First-principles data

intermetallic Ce2Co3Ga5 (#72) by r²SCAN => enthalpy of formation -0.42 eV/atom
Fe3GaAl (R-3m) by r²SCAN => enthalpy of formation -0.07 eV/atom